DFT results

1. RuFeCrGe in F-43m: r²SCAN formation enthalpy -0.03 eV atom⁻¹
2. Cu15Zr8 in P21, no spin: r²SCAN formation enthalpy -0.10 eV atom⁻¹